Simulation summary

According to r2SCAN+rVV10, orthorhombic CsSmCdSe3 (Cmcm, orthorhombic) has a mean on site force constant (Cs) of 25 N/m, a mean on site force constant (Sm) of 104 N/m, a mean on site force constant (Cd) of 101 N/m and a mean on site force constant (Se) of 91 N/m. According to r2SCAN+U, triclinic Co(VO)2(PO4)2·4H2O (P-1, triclinic) has a mean on site force constant (Co) of 197 N/m, a mean on site force constant (V) of 575 N/m, a mean on site force constant (H) of 266 N/m, a mean on site force constant (P) of 987 N/m and a mean on site force constant (O) of 408 N/m. According to r2SCAN+U, Ba2CaCuMn2F14 (C2/c) has a mean on site force constant (Ba) of 86 N/m, a mean on site force constant (Ca) of 136 N/m, a mean on site force constant (Cu) of 246 N/m, a mean on site force constant (Mn) of 428 N/m and a mean on site force constant (F) of 109 N/m. At the r2SCAN+rVV10 level, monoclinic CrSbSe3 (chromium antimony triselenide) (P2_1/m, monoclinic) shows a mean on site force constant (Cr) of 143 N/m, a mean on site force constant (Sb) of 122 N/m and a mean on site force constant (Se) of 101 N/m. At the DFT-r2SCAN level, tetragonal Ag2BeSnS4 (I-4, tetragonal) shows a mean on site force constant (Ag) of 45 N/m, a mean on site force constant (Be) of 119 N/m, a mean on site force constant (Sn) of 221 N/m and a mean on site force constant (S) of 140 N/m. According to DFT-r2SCAN, hexagonal Zr5GaSn3 (P6_3/mcm, hexagonal) has a mean on site force constant (Zr) of 144 N/m, a mean on site force constant (Ga) of 147 N/m and a mean on site force constant (Sn) of 135 N/m. According to r2SCAN+U, Y2VO5 (C2/c) has a mean on site force constant (Y) of 222 N/m, a mean on site force constant (V) of 508 N/m and a mean on site force constant (O) of 198 N/m. At the r2SCAN+rVV10 level, MgHgSe2 (R3m) shows a mean on site force constant (Mg) of 93 N/m, a mean on site force constant (Hg) of 72 N/m and a mean on site force constant (Se) of 111 N/m. At the DFT-r2SCAN level, rhombohedral Tm6UO12 (R-3, rhombohedral) shows a mean on site force constant (Tm) of 253 N/m, a mean on site force constant (U) of 675 N/m and a mean on site force constant (O) of 185 N/m. At the r2SCAN+U level, monoclinic RbFeCl3 (C2/c, monoclinic) shows a mean on site force constant (Rb) of 15 N/m, a mean on site force constant (Fe) of 100 N/m and a mean on site force constant (Cl) of 58 N/m. At the r2SCAN+rVV10 level, monoclinic CuGeS3 (P2_1/m, monoclinic) shows a mean on site force constant (Cu) of 117 N/m, a mean on site force constant (Ge) of 243 N/m and a mean on site force constant (S) of 143 N/m. According to DFT-r2SCAN, SrGeSeO6 (P312) has a mean on site force constant (Sr) of 109 N/m, a mean on site force constant (Ge) of 463 N/m, a mean on site force constant (Se) of 694 N/m and a mean on site force constant (O) of 265 N/m. According to r2SCAN+rVV10, monoclinic Ag2HgSiSe3S (Cm, monoclinic) has a mean on site force constant (Ag) of 53 N/m, a mean on site force constant (Hg) of 63 N/m, a mean on site force constant (Si) of 239 N/m, a mean on site force constant (Se) of 130 N/m and a mean on site force constant (S) of 148 N/m. At the DFT-r2SCAN level, monoclinic Ca5Pt2 (C2/c, monoclinic) shows a mean on site force constant (Ca) of 59 N/m and a mean on site force constant (Pt) of 63 N/m. According to DFT-r2SCAN, KH3PO3F (P21/c) has a mean on site force constant (K) of 41 N/m, a mean on site force constant (H) of 161 N/m, a mean on site force constant (P) of 996 N/m, a mean on site force constant (O) of 379 N/m and a mean on site force constant (F) of 177 N/m. According to DFT-r2SCAN, triclinic CuGeF6 (P-1, triclinic) has a mean on site force constant (Cu) of 215 N/m, a mean on site force constant (Ge) of 575 N/m and a mean on site force constant (F) of 161 N/m. According to DFT-r2SCAN, monoclinic BiNbO4 (bismuth niobate) (C2/c, monoclinic) has a mean on site force constant (Bi) of 143 N/m, a mean on site force constant (Nb) of 533 N/m and a mean on site force constant (O) of 183 N/m. At the r2SCAN+rVV10 level, monoclinic AsSBr (P2_1/c, monoclinic) shows a mean on site force constant (As) of 160 N/m, a mean on site force constant (S) of 136 N/m and a mean on site force constant (Br) of 60 N/m. At the DFT-r2SCAN level, monoclinic Cu2In2SiS6 (Cc, monoclinic) shows a mean on site force constant (Cu) of 36 N/m, a mean on site force constant (In) of 140 N/m, a mean on site force constant (Si) of 335 N/m and a mean on site force constant (S) of 149 N/m. According to DFT-r2SCAN, orthorhombic BaSc2S4 (Cmcm, orthorhombic) has a mean on site force constant (Ba) of 90 N/m, a mean on site force constant (Sc) of 120 N/m and a mean on site force constant (S) of 103 N/m. According to r2SCAN+U, monoclinic Co2Si(P2O7)2 (C2/c, monoclinic) has a mean on site force constant (Co) of 167 N/m, a mean on site force constant (Si) of 787 N/m, a mean on site force constant (P) of 1035 N/m and a mean on site force constant (O) of 401 N/m. At the r2SCAN+rVV10 level, monoclinic NdSe2 (neodymium diselenide) (P2_1/c, monoclinic) shows a mean on site force constant (Nd) of 109 N/m and a mean on site force constant (Se) of 98 N/m. At the DFT-r2SCAN level, tetragonal Sr2CoN2 (I4/mmm, tetragonal) shows a mean on site force constant (Sr) of 100 N/m, a mean on site force constant (Co) of 249 N/m and a mean on site force constant (N) of 167 N/m. At the DFT-r2SCAN level, Sc3GaO6 (Cmc21) shows a mean on site force constant (Sc) of 240 N/m, a mean on site force constant (Ga) of 382 N/m and a mean on site force constant (O) of 213 N/m. According to DFT-r2SCAN, trigonal ScGaTeO6 (P-31c, trigonal) has a mean on site force constant (Sc) of 193 N/m, a mean on site force constant (Ga) of 295 N/m, a mean on site force constant (Te) of 772 N/m and a mean on site force constant (O) of 242 N/m. According to DFT-r2SCAN, monoclinic TlVO2(SO4)·3H2O (P2_1, monoclinic) has a mean on site force constant (Tl) of 30 N/m, a mean on site force constant (V) of 653 N/m, a mean on site force constant (H) of 262 N/m, a mean on site force constant (S) of 1196 N/m and a mean on site force constant (O) of 408 N/m. At the r2SCAN+rVV10 level, hexagonal AlSe (aluminum monoselenide) (P6_3/mmc, hexagonal) shows a mean on site force constant (Al) of 154 N/m and a mean on site force constant (Se) of 134 N/m. According to r2SCAN+rVV10, trigonal Mo2Se3S (P3m1, trigonal) has a mean on site force constant (Mo) of 368 N/m, a mean on site force constant (Se) of 193 N/m and a mean on site force constant (S) of 192 N/m. According to r2SCAN+rVV10, monoclinic C5H4CoNO3P (P2_1/c, monoclinic) has a mean on site force constant (N) of 643 N/m, a mean on site force constant (H) of 232 N/m, a mean on site force constant (Co) of 220 N/m, a mean on site force constant (C) of 786 N/m, a mean on site force constant (P) of 944 N/m and a mean on site force constant (O) of 340 N/m. According to r2SCAN+rVV10, rhombohedral Zn2TeSe (R3m, rhombohedral) has a mean on site force constant (Zn) of 94 N/m, a mean on site force constant (Te) of 144 N/m and a mean on site force constant (Se) of 123 N/m. At the DFT-r2SCAN level, tetragonal Li2SrGeS4 (I-42m, tetragonal) shows a mean on site force constant (Li) of 42 N/m, a mean on site force constant (Sr) of 63 N/m, a mean on site force constant (Ge) of 280 N/m and a mean on site force constant (S) of 125 N/m. According to DFT-r2SCAN, rhombohedral LiTbSe2 (R-3m, rhombohedral) has a mean on site force constant (Li) of 13 N/m, a mean on site force constant (Tb) of 125 N/m and a mean on site force constant (Se) of 90 N/m.